First-principles data

## VLiRb2O4 [Cmc21, No. 36]
r²SCAN results
DOS effective mass m_d* of the conduction band: 10 m_0
effective density of states at the conduction band edge at room temperature: 8.2e+20 per cm³
energy offset of the second conduction band from the first: 0.02 eV
hole eff. mass: 5.5 m_0
hole DOS effective mass: 6.6 m_0
effective density of states in the valence band at room temperature: 4.2e+20 per cm³